First-principles data

BeAl2SiO6 (space group Pmna) by r2SCAN meta-GGA -> volume of the unit cell (Z = 4) 340.8 Å³
BiAuSe₂ (space group R-3m) by r2SCAN+rVV10 -> unit-cell volume (hexagonal axes, 12 atoms) 379.8 Å³
Cs₂K₂BeBi₂ (space group R-3m) by DFT (PBEsol) -> unit cell volume (hexagonal axes) 973.5 Å³, number of formula units Z 3
Ba2WAlO6 (space group Fm-3m) by DFT-LDA -> unit-cell volume 481.3 Å³, number of atoms in the cell 40
YMnRh₂ (space group P4/mmm) by DFT (PBEsol) -> unit cell volume 65.14 Å³, number of atoms in the cell 4
CuMg2AlSe4 (space group I-42m) by r2SCANh -> unit cell volume (Z = 2) 381.4 Å³
Cr3Ir (space group Pm-3n) by mBEEF -> unit cell volume (Z = 2) 94.69 Å³
LaPtSi (space group P6₃/mmc) by r2SCAN meta-GGA -> volume of the unit cell (Z = 2) 134.5 Å³
1T'-molybdenum ditelluride by PBE+D3(BJ) -> volume of the unit cell 288.5 Å³, number of atoms in the cell 12
La2NI2Cl (space group C2/m) by r2SCAN+rVV10 -> cell volume V 726.0 Å³, number of formula units Z 4, volume per atom 30.25 Å³
Sc₃Ga₂N₅ (space group I-4m2) by PET-MAD-S 1.6 (machine-learned potential) -> unit-cell volume 262.9 Å³, number of formula units Z 2, volume per atom 13.15 Å³
cadmoselite (cadmium selenide) by PET-OMAD-S (machine-learned potential) -> cell volume (4 atoms) 112.6 Å³